First-principles data

Q: What does DFT (LDA) give for In (Im-3m)?
A: The cell volume is 50.60 Å³, the number of atoms in the cell is 2 and the volume per atom is 25.30 Å³.

Task: estimate the DFT-PBEsol result for Zn3Pd5 (Cmmm).
Answer: cell volume (16 atoms) 224.3 Å³

Task: estimate the bond-order (force field) result for ZnCdTe<sub>2</sub> (zinc cadmium telluride) (R3m).
Answer: cell volume (hexagonal axes) 367.9 Å³, number of atoms in the cell 12 and volume per atom 30.66 Å³

Q: What does r2SCAN+rVV10 give for Cu<sub>2</sub>PSe<sub>3</sub> (Pnnm)?
A: The cell volume is 501.4 Å³ and the number of atoms in the cell is 24.

Task: estimate the optB86b-vdW result for CdSb4Te7 (P-3m1).
Answer: cell volume (Z = 1) 381.5 Å³ and volume per atom 31.79 Å³

Q: What does r2SCAN+rVV10 give for MgTlAsI<sub>6</sub> (P312)?
A: The cell volume is 353.7 Å³ and the number of atoms in the cell is 9.

Q: What does PBE+U give for NaMnTlO<sub>3</sub> (sodium manganese thallium oxide) (Fddd)?
A: The cell volume (Z = 16) is 1242 Å³.

Q: What does DFT (r2SCAN) give for BONH2 (P1)?
A: The cell volume is 79.50 Å³ and the number of formula units Z is 2.

Task: estimate the DFT (r2SCAN) result for HfMo<sub>4</sub>C<sub>5</sub> (hafnium molybdenum carbide) (R-3m).
Answer: cell volume (hexagonal axes, 30 atoms) 319.5 Å³ and volume per atom 10.65 Å³

Q: What does MACE-MPA-0 (machine-learned potential) give for intermetallic MnFe<sub>2</sub>Co<sub>2</sub> (Fmmm)?
A: The cell volume (20 atoms) is 228.3 Å³.

Task: estimate the DFT (LDA) result for Ag<sub>3</sub>CuSe<sub>2</sub> (silver copper selenide) (R32).
Answer: cell volume (hexagonal axes, Z = 3) 351.2 Å³

Task: estimate the vdW-DF2 result for PtS<sub>2</sub> (platinum sulfide) (R-3m).
Answer: cell volume (hexagonal axes) 209.9 Å³ and number of atoms in the cell 9